Computed values

* alpha-Hf(HPO4)2·H2O, Cl at the O position, site 4e at 0.27 0.72 0.77: DD-RSH-CAM transition level (+/-) above Ev 6.29 eV, transition level (+/-) below Ec 4.22 eV
* Ca2LaAgSe4 [P2/m], electrons: HSE06 with spin–orbit coupling Seebeck coefficient at 900 K and a carrier concentration of 1e+18 cm⁻³ -609 μV/K, Seebeck coefficient at 900 K and a carrier concentration of 1e+19 cm⁻³ -411 μV/K, Seebeck coefficient at 900 K and a carrier concentration of 1e+20 cm⁻³ -216 μV/K, Seebeck coefficient at 900 K and a carrier concentration of 1e+21 cm⁻³ -55 μV/K